linear response in r²SCAN gives BaNi2P2 (I4/mmm) an electron-phonon coupling constant λ (r2SCAN) of 0.65.